Simulation summary

DFT-PBEsol gives antifluorite Na2S (Fm-3m, cubic) a unit cell volume (Z = 4) of 274.8 Å³.
DFT-PBEsol predicts that GaNb3N4 (Pm-3m) has a cell volume (Z = 1) of 84.16 Å³.
DFT (r2SCAN) gives B2 TiCo a unit cell volume of 26.65 Å³, a number of formula units Z of 1 and a volume per atom of 13.33 Å³.
SevenNet-0 (machine-learned potential) predicts that LiBO2 (I-42d, tetragonal) has a cell volume V (16 atoms) of 118.1 Å³.
LAK gives HfPtZn2 (Fm-3m) a volume of the conventional unit cell (Z = 4) of 254.2 Å³.
DFT (r2SCAN) predicts that TiVGe4 (F222) has a conventional cell volume of 362.8 Å³, a number of atoms in the cell of 24 and a volume per atom of 15.12 Å³.
vdW-DF-cx gives BaCCl (C2/m) a volume of the unit cell of 320.8 Å³, a number of formula units Z of 4 and a volume per atom of 26.73 Å³.
rVV10 gives SnPbGe2Se4 (Pm, monoclinic) a unit cell volume (Z = 1) of 217.5 Å³ and a volume per atom of 27.19 Å³.
r²SCAN+rVV10 gives YCuTe2 (P-421m, tetragonal) a unit cell volume of 224.4 Å³, a number of atoms in the cell of 8 and a volume per atom of 28.05 Å³.
DFT-PBEsol gives AgCu2Al2 (P4/mbm, tetragonal) a volume of the unit cell (10 atoms) of 139.8 Å³ and a volume per atom of 13.98 Å³.
r²SCAN+rVV10 predicts that TeO2 (I41/a, tetragonal) has a volume of the unit cell of 704.6 Å³ and a number of atoms in the cell of 48.
DFT-PBEsol gives diamond cubic Si a volume of the conventional unit cell (8 atoms) of 160.2 Å³ and a volume per atom of 20.03 Å³.
DFT-PBEsol predicts that rutile CrO2 has a volume of the unit cell of 55.86 Å³, a number of formula units Z of 2 and a volume per atom of 9.311 Å³.
PET-OMAD-S (machine-learned potential) gives Pt2Ga3 (P-3m1) a unit-cell volume (Z = 1) of 81.35 Å³ and a volume per atom of 16.27 Å³.
DFT-PBEsol predicts that PbCdSnTe3 (Imm2, orthorhombic) has a conventional cell volume of 365.5 Å³, a number of atoms in the cell of 12 and a volume per atom of 30.46 Å³.
r²SCAN+rVV10 predicts that Nb3SeBr6Cl (P3m1, trigonal) has a volume of the conventional unit cell (Z = 1) of 279.6 Å³.
DFT-PBEsol predicts that InLaAu2Zn2 (C2/m, monoclinic) (remark: doubtful: it relaxed to a cell whose proportions differ from the given one's by over 8%) has a cell volume (Z = 2) of 244.0 Å³.
hybrid DFT (HSE06) predicts that HAlS2 (R3m, rhombohedral) has a unit-cell volume (hexagonal axes) of 204.5 Å³, a number of formula units Z of 3 and a volume per atom of 17.04 Å³.
DFT (r2SCAN) predicts that HfTiSiGe (Pm) has a unit cell volume of 131.8 Å³, a number of atoms in the cell of 8 and a volume per atom of 16.47 Å³.
DFT (r2SCAN) predicts that ZnSbP (P41212) has a conventional cell volume (24 atoms) of 607.0 Å³ and a volume per atom of 25.29 Å³.
r²SCAN+U predicts that cubic perovskite SrFeO3 has a unit cell volume (5 atoms) of 57.05 Å³.
DFT (r2SCAN) predicts that Ta2Ru5Rh (Amm2) has a cell volume V of 232.2 Å³ and a number of formula units Z of 2.
r²SCAN+D4 gives GeCF8 (F-43m, cubic) a conventional cell volume (Z = 8) of 1245 Å³.
DFT-PBE predicts that Sc3NiC4 (Immm, orthorhombic) has a unit cell volume of 179.2 Å³ and a number of formula units Z of 2.
PET-OMat-S (machine-learned potential) gives Mn3Sn2Al (Cmmm) (remark: not the ground state) a unit cell volume of 196.9 Å³, a number of atoms in the cell of 12 and a volume per atom of 16.41 Å³.
DFT (r2SCAN) predicts that Fe2WSi (P3m1, trigonal) has a unit cell volume of 148.8 Å³ and a number of atoms in the cell of 12.
DFT-PBE predicts that CdHfO3 (R32, rhombohedral) has a unit cell volume (hexagonal axes, 30 atoms) of 406.8 Å³.
DFT (r2SCAN) predicts that Cu3GaAl8O15 (Cm, monoclinic) has a volume of the unit cell (54 atoms) of 526.0 Å³.
DFT-PBEsol predicts that half-Heusler TiNiSn (F-43m) has a volume of the conventional unit cell (Z = 4) of 202.3 Å³.
DFT (r2SCAN) gives ReRuSiP (P21, monoclinic) a unit cell volume of 108.7 Å³, a number of formula units Z of 2 and a volume per atom of 13.59 Å³.
DFT (r2SCAN) predicts that SnSTe (F-43m, cubic) has a conventional cell volume of 1408 Å³ and a number of atoms in the cell of 48.
DFT-PBEsol predicts that Pd6SiGe2 (P-6) has a unit-cell volume (9 atoms) of 130.5 Å³ and a volume per atom of 14.50 Å³.